Compound  Space group  System  Theory  Result
Ba2ScTaO6  I4/mmm  on the lattice of Ba2YTaO6  HSE06+BSE  binding energy E_bind of the lowest momentum-direct exciton 0.483 eV; index of refraction n at a wavelength of 589 nm accounting for electron-hole attraction 2.273
ZrAg2Zn  F-43m  -  r²SCAN  imaginary part of the interband dielectric function at 0.5 eV 32; imaginary part of the interband dielectric function at 0.75 eV 38; imaginary part of the interband dielectric function at 1 eV 32; imaginary part of the interband dielectric function at 1.25 eV 25; imaginary part of the interband dielectric function at 1.5 eV 20; imaginary part of the interband dielectric function at 2 eV 13